Calculations on TiNbMoPd in P4mm with r²SCAN yield an interband ε_2 at 3 eV of 17 and an interband ε_2 at 5 eV of 14.
With r²SCAN, we obtain for ScHfCuGa in F-43m an interband ε_2 at 0.5 eV of 27, an interband ε_2 at 0.75 eV of 44, an interband ε_2 at 1 eV of 33, an interband ε_2 at 1.25 eV of 29, an interband ε_2 at 1.5 eV of 22 and an interband ε_2 at 2 eV of 19.
Calculations on Pd8GaGe2 in C2/m with r²SCAN yield an interband ε_2 at 0.5 eV of 75, an interband ε_2 at 0.75 eV of 47, an interband ε_2 at 1 eV of 24, an interband ε_2 at 1.25 eV of 20, an interband ε_2 at 1.5 eV of 19 and an interband ε_2 at 2 eV of 18.
Calculations on Ti4C2SbAs in P-6m2 with r²SCAN yield an interband ε_2 at 3 eV of 14 and an interband ε_2 at 5 eV of 12.
Calculations on La2CuAl7 in P4mm with r²SCAN yield an interband ε_2 at 0.5 eV of 96, an interband ε_2 at 0.75 eV of 51, an interband ε_2 at 1 eV of 50, an interband ε_2 at 1.25 eV of 40, an interband ε_2 at 1.5 eV of 31 and an interband ε_2 at 2 eV of 28.
With r²SCAN, we obtain for YTi4Co5 in P4/mmm an interband ε_2 at 3 eV of 24 and an interband ε_2 at 5 eV of 9.1.
With r²SCAN, we obtain for Sc2PdIn in P4/mmm an interband ε_2 at 0.5 eV of 33, an interband ε_2 at 0.75 eV of 20, an interband ε_2 at 1 eV of 15, an interband ε_2 at 1.25 eV of 15, an interband ε_2 at 1.5 eV of 14 and an interband ε_2 at 2 eV of 11.
Calculations on SrLa2Pt9 in R-3m with r²SCAN yield an interband ε_2 at 0.5 eV of 82, an interband ε_2 at 0.75 eV of 41, an interband ε_2 at 1 eV of 31, an interband ε_2 at 1.25 eV of 33, an interband ε_2 at 1.5 eV of 35 and an interband ε_2 at 2 eV of 22.
Calculations on TaW2 in C2/m with r²SCAN yield an interband ε_2 at 0.5 eV of 68, an interband ε_2 at 0.75 eV of 42, an interband ε_2 at 1 eV of 31, an interband ε_2 at 1.25 eV of 30, an interband ε_2 at 1.5 eV of 27 and an interband ε_2 at 2 eV of 22.
Calculations on In5Sn4Bi in P4/mmm with r²SCAN yield an interband ε_2 at 0.5 eV of 83, an interband ε_2 at 0.75 eV of 59, an interband ε_2 at 1 eV of 49, an interband ε_2 at 1.25 eV of 41, an interband ε_2 at 1.5 eV of 35 and an interband ε_2 at 2 eV of 28.
With r²SCAN, we obtain for Ba2ZnGa2 in C2/m an interband ε_2 at 3 eV of 14 and an interband ε_2 at 5 eV of 4.3.
Calculations on Y2Sc2Sn2O in I4/mmm with r²SCAN yield an interband ε_2 at 3 eV of 9.2 and an interband ε_2 at 5 eV of 8.5.